{"compound": "TiVZn4(110) surface", "space_group": "P4/mmm", "system": "3.8 Å slab", "method": "DFT (PBEsol)", "mean nearest-neighbour (NN) spacing [Å]": 2.552, "z_max − z_min of the slab's atomic positions [Å]": 2.093, "shortest interatomic distance d_min [Å]": 2.403}